monoclinic Ga3 In1 N4 (#8), neutral nitrogen vacancy, 2a position, fractional coordinates 0.43, 0, 0.74, nitrogen-rich environment by r²SCAN => formation energy E_f 1.64 eV